DFT results

Within HSE06, CaNi2O4 (space group Pbcm) is found to have an electronic part of the relative permittivity (ε_el) of 6.83, a RI of 2.61, a birefringence of 0.143, a sub-bandgap reflectance of 0.199 and an optical polarizability of 11.1 Å³ per formula unit.